According to HSE06 hybrid DFT, Ca2CoO3 (space group No. 164) (cell parameters taken from Ca2MnO3) has a total magnetic moment per atom of 0.50 μ_B/atom.
At the r2SCAN meta-GGA level, CoNiSb (space group No. 216) shows a total magnetic moment per atom of 0.00 μ_B/atom.